Simulation summary

| compound | symmetry | system | method | remark | result |
|---|---|---|---|---|---|
| trigonal Ba3Se2S | P-3m1 | at 300 K | r²SCAN+rVV10 | - | upper cut-off frequency enclosing 50% of the integrated spectral thermal conductivity κ(ω) for 100 nm grains 60 cm⁻¹; upper cut-off frequency enclosing 90% of the integrated spectral thermal conductivity κ(ω) for 100 nm grains 97 cm⁻¹ |
| rhombohedral Ba3Sb2O8 | R-3m | - | r²SCAN | - | lowest Γ-point phonon frequency excluding acoustic modes (imaginary reported as negative) -51.85 cm⁻¹; mean electronic dielectric constant ε_∞ 3.483; zero-frequency electronic refractive index (directional average) 1.866; birefringence n_∥ − n_⊥ relative to the optic axis 0.045 |
| CrMnRh4Al2 | P4/mmm | - | r²SCAN | - | formation enthalpy -0.76 eV/atom |
| C8H9CuN5O3S | P-1 | - | r²SCAN+rVV10 | - | minimum N–H interatomic distance 1.01 angstrom; minimum C–H interatomic distance 1.08 angstrom; minimum O–N interatomic distance 1.23 angstrom; minimum C–N interatomic distance 1.30 angstrom; minimum C–S interatomic distance 1.76 angstrom; minimum Cu–N interatomic distance 1.96 angstrom |
| tetragonal ordered Na0.5Li0.5In0.5Ga0.5S2 | I-4 | - | HSEsol | - | calculated band gap 3.64 eV |
| tetragonal Sr4SbPO | I4mm | - | r²SCAN+rVV10 | - | EFG tensor eigenvalue V_zz for Sb -3.51 ×10²¹ V/m²; electric field gradient asymmetry η at the antimony nucleus 0.00; Sb quadrupolar coupling magnitude 46.1 MHz; highest nuclear quadrupole resonance frequency of antimony 13.8 MHz; EFG tensor eigenvalue V_zz for P -1.65 ×10²¹ V/m²; electric field gradient asymmetry η at the phosphorus nucleus 0.00 |
| β-GeS2 | P21/c | S vacancy, site 4e at 0.33 0.03 0.8 | r²SCAN+rVV10 with HSE06 band edges | - | emission linewidth at 300 K for hole capture by the -1 charge state 0.47 eV |
| orthorhombic SrSnTe3 | Pnma | - | r²SCAN+rVV10 | - | average Bader charge of Sr 1.48 e; average Bader charge of Sn 0.77 e; average Bader charge of Te -0.75 e |
| tetragonal CaAl6 | P4/nbm | - | r²SCAN | - | ω_p 5.03 eV; root-mean-square Fermi velocity 8.06 ×10⁵ m/s; product of resistivity and mean free path 16.8 ×10⁻¹⁶ Ω m²; ħω_p,min 3.08 eV; highest plasma frequency ω_p in any direction 5.76 eV; best-axis ρλ 13.1 ×10⁻¹⁶ Ω m² |
| monoclinic InTa(PO4)2(SO4) | Cc | Mg atom occupying an In lattice site (Mg_{In}) | DD-RSH-CAM | further charges may be stable | ε(0/1-) − E_v 2.96 eV; E_c − ε(0/1-) 4.61 eV |
| orthorhombic Ti3PdAl2 | Cmmm | - | HSE06 | - | density of electronic states g(E) within roughly 0.2 eV on either side of the Fermi level 0.679 states/eV per atom |
| ThCr2Ge2 | I4/mmm | (001) surface, ending in half a plane of Th over Ge | r²SCAN | - | Cr magnetic moment (topmost sites, within atomic spheres) 3.18 μ_B |
| orthorhombic Sr2MgAsP | Cmc21 | - | r²SCAN+SOC | - | undoped electrical conductivity over relaxation time along the a axis at 900 K 0.0011 ×10¹⁸ per Ω m s; conductivity-to-relaxation-time ratio (undoped, b direction, 900 K) 0.00020 ×10¹⁸ per Ω m s; σ_c/τ (undoped, 900 K) 0.00031 ×10¹⁸ per Ω m s |
| cubic Mo3SnN | Pm-3m | - | r²SCAN | - | ε_2 at 3 eV excluding the intraband (Drude) term 20; ε_2 at 5 eV excluding the intraband (Drude) term 7.7 |
| monoclinic Ra3CaO4 | C2/m | - | r²SCAN | - | calculated density 7.75 g cm⁻³; signed distance to the hull of all other phases (positive above) 100 meV/atom; atomisation energy per atom 4.83 eV/atom |
| monoclinic Ra2MgCl6 | P21/c | - | r²SCAN+rVV10 | - | formation enthalpy -2.72 eV/atom |